Simulation summary

Q: What does r2SCAN+rVV10 give for Eu3 Ga1 Na3 Sb4 (P6₃mc)?
A: The local magnetic moment on Eu is 6.90 μB.

Task: estimate the r2SCAN meta-GGA result for C2 Fe2 La1 (Fddd).
Answer: ε2^inter(3 eV) 12 and ε2^inter(5 eV) 9.3

Task: estimate the r2SCAN meta-GGA result for Au4 Sr1 Zn2 (I4/mmm).
Answer: shear modulus μ 20.6 GPa, Young's modulus E 57.6 GPa, Poisson ratio 0.40, density 12.5 g cm⁻³, bulk modulus 97.2 GPa and A^U 1.5

Q: What does r2SCAN meta-GGA give for sulvanite-type copper niobium sulfide (remark: signs depend on the cell's orientation)?
A: The ionic Pockels coefficient r41 is -0.09 pm/V.

Q: What does r2SCAN with HSE06 band edges give for the lithium interstitial (Liᵢ) in Nb2 O14 S3 (Pna2₁)?
A: The number of unpaired spins in charge state +1 is 0.00 and the number of unpaired spins in charge state 0 is 1.

Task: estimate the r2SCAN meta-GGA result for a random solid solution of Mo₁.₅Cr₁.₅Ge (Pm-3n).
Answer: atomic volume 14.0 Å^3/atom

Task: estimate the r2SCAN+rVV10 with HSE06 band edges result for F-43m GaAs(111)A on Pnma SnSe(100), fit 2.
Answer: VBM of GaAs relative to SnSe 0.152 eV and CBM of GaAs relative to SnSe 0.475 eV

Q: What does r2SCAN+rVV10 give for KNa2NbBr8 (P-1)?
A: The electron effective mass is 3.00 mₑ.

Q: What does r2SCAN meta-GGA give for H1 I1 Na2 O4 (Pmn2₁)?
A: The c-axis hole mass mh,c is 3.1 mₑ, the mh* along b is 3.5 mₑ and the a-axis hole mass mh,a is 13 mₑ.

Task: estimate the r2SCAN with spin–orbit coupling result for Ag2 Ba1 Cr1 S4 (I-42m).
Answer: magneto-crystalline anisotropy energy density K_MCA 0.041 MJ/m³ and E_MAE 0.047 meV per magnetic atom

Task: estimate the HSE06 hybrid DFT result for Li3AgTa2Nb2O12 (Pn-3).
Answer: computed direct gap Eg^dir 3.66 eV, computed band gap including spin-orbit coupling 3.56 eV, density 6.65 g cm⁻³ and signed distance to the hull of all other phases (positive above) 37 meV/atom

Task: estimate the r2SCAN meta-GGA result for the (10-10) surface of Zr2Te (P-62m).
Answer: work function 3.66 eV

Task: estimate the PET-OMat-S (machine-learned potential) result for La3 Ru2 Si3 (C2/m).
Answer: atomic volume 23.2 Å^3/atom

Task: estimate the r2SCAN meta-GGA result for Ni6 Te1 Y12 (Im-3).
Answer: ε2^inter(0.5 eV) 45, ε2^inter(0.75 eV) 46, ε2^inter(1 eV) 34, ε2^inter(1.25 eV) 37, ε2^inter(1.5 eV) 17 and ε2^inter(2 eV) 17

Task: estimate the r2SCAN meta-GGA result for trinickel phosphide (Cmcm).
Answer: mean Bader charge on nickel atoms 0.13 e and mean Bader charge on phosphorus atoms -0.39 e

Q: What does rVV10 give for Al4 C1 Cl6 O1 (R3m)?
A: The ΔHf is -1.11 eV atom⁻¹.

Task: estimate the HSE06+D3(BJ) result for ordered Zr₀.₅Ti₀.₅Se₂ (C2/m).
Answer: computed smallest direct gap 0.445 eV

Q: What does r2SCAN meta-GGA give for C3 N3 V8 Zn2 (P-3m1)?
A: The computed VBM–CBM gap is 0.00 eV.

Q: What does r2SCAN+rVV10 give for Au2 In1 Sb1 Se4 (P1) (remark: without LO-TO splitting)?
A: The highest-frequency Γ mode without LO–TO splitting is 240 1/cm.

Task: estimate the r2SCAN with HSE06 band edges result for a strontium-on-zinc antisite defect (Sr_Zn) in S3 Sr2 Zn1 (Pnma) (in the growth that favours it most).
Answer: formation energy E_f of the defect with charge +2 for a Fermi level at the top of the valence band 2.51 eV, formation energy E_f of the defect with charge +1 for a Fermi level at the top of the valence band 1.83 eV and formation energy E_f of the defect with charge 0 for a Fermi level at the top of the valence band 2.16 eV

Q: What does r2SCAN meta-GGA give for Ni1 Ru1 Sr2 Zn6 (R-3m)?
A: The ε2^inter(3 eV) is 10 and the ε2^inter(5 eV) is 5.6.

Task: estimate the r2SCAN+rVV10 result for C₈H₇BrO (Cc).
Answer: band gap pressure coefficient -76.9 meV/GPa, computed hydrostatic deformation potential of the gap (dE_g/dlnV) 0.88 eV, computed derivative of the smallest direct gap with respect to ln V 0.45 eV and bulk modulus 11.5 GPa

Task: estimate the r2SCAN+rVV10 result for Cd1 Mg2 Te5 Zn2 (I-4m2).
Answer: rms displacement of Mg along c at 298 K 0.133 Å, square root of the mean-square displacement (MSD) of Mg along an axis normal to c at 298 K 0.137 Å, rms displacement of Cd along c at 298 K 0.138 Å, square root of the mean-square displacement (MSD) of Cd along an axis normal to c at 298 K 0.143 Å, rms displacement of Zn along c at 298 K 0.137 Å and square root of the mean-square displacement (MSD) of Zn along an axis normal to c at 298 K 0.133 Å

Q: What does DFT (PBEsol) give for MnCoSi (I4mm) (on the lattice of MnCoGe)?
A: The bulk modulus B is 126 GPa.